DFT results

At the PBE+U level, BaSrZrTiO6 (F-43m) shows a volume of the conventional unit cell (40 atoms) of 548.9 Å³. According to PBE+D3, AlLaSi (I41md) has a volume of the unit cell (Z = 4) of 268.9 Å³. According to r2SCAN+D3(BJ)-ATM, C4H5N3O2 (P1) has a conventional cell volume (14 atoms) of 131.2 Å³. According to r2SCAN+D3(BJ)-ATM, BeCd3Se2Te2 (Fmm2) has a cell volume of 895.7 Å³, a number of atoms in the cell of 32 and a volume per atom of 27.99 Å³. According to LDA, BaSiSr (F-43m) has a unit cell volume of 443.9 Å³ and a number of formula units Z of 4. According to PBEsol, AlGeW (I4mm) has a unit cell volume (6 atoms) of 89.62 Å³. At the PBEsol level, AlIn4N2Sb3 (R3m) shows a cell volume V (hexagonal axes, 30 atoms) of 743.7 Å³ and a volume per atom of 24.79 Å³. According to SCAN, cubic BaF2 (Fm-3m) has a volume of the conventional unit cell of 235.3 Å³, a number of atoms in the cell of 12 and a volume per atom of 19.61 Å³. According to rVV10, Ag2CuSn2 (Fmmm) has a cell volume V (20 atoms) of 421.4 Å³ and a volume per atom of 21.07 Å³. At the PET-OMat-S (machine-learned potential) level, CdCo2Ge (Fm-3m) shows a volume of the conventional unit cell (16 atoms) of 217.5 Å³. At the r2SCAN+rVV10 level, CrIr5 (P4/mmm) shows a unit cell volume of 81.88 Å³ and a number of formula units Z of 1. According to PET-MAD-S 1.6 (machine-learned potential), Cd2HgS2Se (Cm) has a unit-cell volume (Z = 2) of 321.0 Å³. According to PET-OMAD-S+D3(BJ) (machine-learned potential), Ga2SeTe (P-3m1) has a conventional cell volume (8 atoms) of 203.0 Å³. At the r2SCAN level, CdHgMgPbSe4 (I-4) shows a cell volume V of 493.5 Å³ and a number of atoms in the cell of 16. At the r2SCAN level, Al3BS6 (P1) shows a volume of the unit cell of 197.6 Å³ and a number of atoms in the cell of 10. At the PBE level, KPb4Rh (P4/nbm) shows a unit cell volume (Z = 2) of 391.0 Å³. According to r2SCAN, MgO3Pt (Cmcm) has a cell volume V (20 atoms) of 202.7 Å³. According to r2SCANh, Heusler AlNbNi2 has a unit-cell volume (16 atoms) of 208.8 Å³. According to r2SCAN+rVV10, Cd2MgO4Sn (Imm2) has a unit-cell volume (Z = 2) of 256.0 Å³ and a volume per atom of 16.00 Å³. At the MACE-MPA-0 (machine-learned potential) level, WGa (I41/amd) shows a unit cell volume (Z = 8) of 244.0 Å³ and a volume per atom of 15.25 Å³. According to HSE06, GaO3Sc (C2/c) has a volume of the conventional unit cell of 472.6 Å³ and a number of atoms in the cell of 40. According to LAK, Hf2O8SiZr (P-42m) has a cell volume V (12 atoms) of 127.3 Å³. According to PET-OMAD-S (machine-learned potential), defect chalcopyrite Al2HgSe4 has a unit cell volume (Z = 2) of 354.1 Å³ and a volume per atom of 25.29 Å³. At the HSEsol level, NaAlS2 (I4/mcm) shows a volume of the conventional unit cell (Z = 4) of 309.9 Å³. According to r2SCAN, AsBa2 (I4/mmm) has a unit cell volume of 455.6 Å³, a number of formula units Z of 4 and a volume per atom of 37.96 Å³. According to r2SCAN+rVV10, AlO8Te2V (P21/c) has a unit cell volume of 608.2 Å³ and a number of atoms in the cell of 48. According to WC, MgGeTe2 (R-3m) has a unit cell volume (hexagonal axes, 12 atoms) of 312.5 Å³ and a volume per atom of 26.04 Å³. According to r2SCAN, La2Ni4ZnSi3 (P4mm) has a unit cell volume (10 atoms) of 165.6 Å³. At the EAM (force field) level, Al2AuPd (P-3m1) shows a unit cell volume (4 atoms) of 75.56 Å³ and a volume per atom of 18.89 Å³. According to LDA, Pb3Se4Sn (Pm-3m) has a conventional cell volume (8 atoms) of 213.2 Å³. At the Stillinger-Weber (force field) level, Cd3Se2Te4Zn3 (Pm) shows a volume of the unit cell of 347.8 Å³, a number of atoms in the cell of 12 and a volume per atom of 28.99 Å³. At the SCAN+rVV10 level, zinc blende AlN shows a conventional cell volume (Z = 4) of 82.87 Å³.